Calculated properties

[r²SCAN] AgAs₂ (#14), temperature: 600, carriers: electrons, doping: 19: effective polar optical phonon energy ħω_po = 11 meV, longitudinal elastic constant supplied to AMSET = 86 GPa